Computed values

With r2SCAN, we obtain for Gd2MoO6 (space group I41/acd, no. 142) (temp. 300 K) a cubic forces at classical thermal displacements percent of harmonic of 14, a four phonon percent of heat carrying phonons scattering of 9 and a tunnelling percent of conductivity of 21.
With r²SCAN+rVV10, we obtain for K4Y3SbSe8 (space group R-3m, no. 166) (temp. 300 K) a cubic forces at classical thermal displacements percent of harmonic of 19 and a four phonon percent of heat carrying phonons scattering of 11.
With r²SCAN+rVV10, we obtain for Ag2CdP2S6 (space group C2/c, no. 15) (temp. 300 K) a cubic forces at classical thermal displacements percent of harmonic of 18, a four phonon percent of heat carrying phonons scattering of 26 and a tunnelling percent of conductivity of 13.
Calculations on CsCdP3O9 (space group Pnma, no. 62) (temp. 300 K) with r2SCAN yield a cubic forces at classical thermal displacements percent of harmonic of 13.
Calculations on Y2P4O13 (space group C2221, no. 20) (temp. 300 K) with r2SCAN yield a cubic forces at classical thermal displacements percent of harmonic of 13.
With r2SCAN, we obtain for MgSiAsP (space group I212121, no. 24) (temp. 300 K) a cubic forces at classical thermal displacements percent of harmonic of 17, a four phonon percent of heat carrying phonons scattering of 7 and a tunnelling percent of conductivity of 1.
Calculations on WC-type NbN (temp. 600 K) with r2SCAN yield a cubic forces at classical thermal displacements percent of harmonic of 12, a four phonon percent of heat carrying phonons scattering of 4 and a tunnelling percent of conductivity of 0.00.
Calculations on Mg2Pt3O8 (space group C2/m, no. 12) (temp. 600 K) with r2SCAN yield a cubic forces at classical thermal displacements percent of harmonic of 19, a four phonon percent of heat carrying phonons scattering of 8 and a tunnelling percent of conductivity of 3.
With r²SCAN+rVV10, we obtain for Sr3TaAs3O (space group Pnma) (at 300 K) a cubic forces at classical thermal displacements percent of harmonic of 17, a four phonon percent of heat carrying phonons scattering of 6 and a tunnelling percent of conductivity of 4.
Calculations on AgIn5S8 (space group P-42m, no. 111) (temp. 600 K) with r²SCAN+rVV10 yield a cubic forces at classical thermal displacements percent of harmonic of 28, a four phonon percent of heat carrying phonons scattering of 33 and a tunnelling percent of conductivity of 18.
With r2SCAN, we obtain for Nd3FeGaS7 (space group P63) (at 300 K) a cubic forces at classical thermal displacements percent of harmonic of 19, a four phonon percent of heat carrying phonons scattering of 16 and a tunnelling percent of conductivity of 32.
Calculations on PtGaO4 (space group I41md) (at 600 K) with r2SCAN yield a cubic forces at classical thermal displacements percent of harmonic of 17, a four phonon percent of heat carrying phonons scattering of 8 and a tunnelling percent of conductivity of 5.